First-principles data

Task: estimate the r²SCAN+rVV10 result for TiCoCuSi (F$\bar{4}$3m, #216).
Answer: calculated direct gap E$_{g}$^dir 1.06 eV

Task: estimate the r2SCAN result for Pb$_{2}$SnIF$_{5}$ (Cm, #8) (remark: without LO-TO splitting).
Answer: ω$_{max}$(Γ) 372 cm^-1

Task: estimate the PBEsol result for BaPd$_{2}$Ga$_{2}$ (I4/mmm, #139).
Answer: mean atomic volume 21.1 Å3/atom

Task: estimate the VASP (PBEsol with hybrid band edges) result for SnS:Na (N_Na = 10^18.25 cm⁻³, T$_{growth}$ = 300 °C, anion share = 1) (remark: in holes, at the solubility limit).
Answer: common logarithm of the doping limit per cubic centimetre 19.70

Q: What does PBE give for Zn$_{5}$S$_{3}$SeTe (R3m, #160)?
A: The minimum optical phonon frequency ω$_{min}$ at the Γ point (imaginary modes negative) is 33.87 cm^-1.

Q: What does PET-OMat-S (machine-learned potential) give for TiNbC$_{2}$ (P4/mmm, #123)?
A: The enthalpy of formation is -0.73 eV atom⁻¹.

Task: estimate the r2SCAN result for Sr$_{3}$Ti$_{2}$Ta$_{2}$O$_{12}$ (R32, #155).
Answer: mean atomic volume 12.8 Å3/atom

Q: What does r²SCAN, of the electrons alone, at long wavelengths give for ThOCl$_{2}$ (P2$_{1}$/m, #11)?
A: The optical anisotropy Δn is 0.085 and the n is 1.997.

Q: What does r2SCAN give for SrCu (Cmcm, #63)?
A: The transport spin polarisation P$_{t}$ (negative for minority spin) is 0.0 %.

Task: estimate the r²SCAN linear response result for Rb2NiPdF6 (P4/mmm).
Answer: spin-wave bandwidth (linear response) 335 meV, linear-response Curie–Weiss temperature Θ$_{CW}$ -626 K and magnon velocity from linear response 68.7 km s⁻¹

Task: estimate the PBEsol result for BaIn6 (Cmmm).
Answer: net magnetization 0.00 μB per atom

Q: What does r²SCAN+rVV10 give for CaI$_{2}$·H$_{2}$O (Imm2, #44)?
A: The mean atomic volume is 21.5 Å3/atom.

Task: estimate the PBEsol on HSE06 bands with spin–orbit coupling result for tetragonal GeO$_{2}$ (under 1.5 GPa).
Answer: electron mobility (directional average, 300 K) 397.2 cm²/Vs, μ$_{e}$ in the basal plane at room temperature 348.4 cm²/Vs and electron mobility parallel to c at room temperature 494.8 cm²/Vs

Task: estimate the r2SCAN result for Y$_{3}$Sc$_{3}$RuTe$_{2}$ (P$\bar{6}$2m, #189).
Answer: net magnetization 0.09 μB per atom

Q: What does r²SCAN+rVV10 give for Y$_{2}$FeBr$_{2}$ (P$\bar{3}$m1, #164)?
A: The density is 4.88 g/cc, the decomposition energy (negative if stable) is 186 meV atom⁻¹, the cohesion energy is 4.31 eV atom⁻¹ and the electronic DOS g(E$_{F}$) is 0.18 per eV per atom.

Q: What does r²SCAN+D3(BJ) give for Janus SnSSe (P3m1) (+3% biaxial strain in the (0001) plane, other dimensions held)?
A: The calculated E$_{g}$^dir is 1.303 eV.

Task: estimate the r2SCAN result for MnSn$_{2}$F$_{6}$ (Ccc2, #37).
Answer: sliding barrier ΔE$_{slide}$ 4.03 meV/Å² and interlayer sliding barrier (at the harder gap if there are two) 4.03 meV/Å²

Q: What does PBEsol give for Fe$_{2}$Rh$_{3}$In (P$\bar{3}$m1, #164) (+0.5% biaxial strain parallel to (11$\bar{2}$0))?
A: The net magnetization is 1.40 μB per atom.

Q: What does r²SCAN+rVV10 give for Mg$_{3}$Ga$_{2}$S$_{6}$ (R3, #146)?
A: The mean atomic volume is 22.7 Å3/atom.

Task: estimate the r²SCAN+rVV10 result for MgC$_{2}$O$_{4}$ (P2$_{1}$/c, #14).
Answer: enthalpy of formation -1.81 eV atom⁻¹
In experiments on MgC2O4 (phase not stated), the formation enthalpy is -1269 kJ/mol (298 K).

Q: What does LDA give for fluorite CdF$_{2}$ (under 10 GPa)?
A: The directionally averaged hole effective mass (harmonic mean) is 2.911 m_e.

Task: estimate the MACE-MPA-0 (machine-learned potential) result for SrScGaO$_{4}$ (I4mm, #107).
Answer: minimum optical phonon frequency ω$_{min}$ at the Γ point (imaginary modes negative) -220.3 cm^-1

Q: What does PBE+D3(BJ) give for α-quartz SiO$_{2}$ (+2% biaxial strain parallel to (0001)) (remark: doubtful)?
A: The directionally averaged hole effective mass (harmonic mean) is 3.455 m_e.

Task: estimate the mBJ result for InAlO$_{3}$ (R32, #155) (remark: doubtful).
Answer: directionally averaged hole effective mass (harmonic mean) 1.553 m_e